crystal  symmetry  system  theory  remark  max. stable charge state [e]
InGaZnO4  P2/m  interstitial F atom paired with a substitutional Al impurity at the Zn site (F_i–Al_Zn), ordered mixed crystal  hybrid DFT (HSE06)  the host may rearrange around Al_Zn–F_i(+1); shallow levels aren't counted  1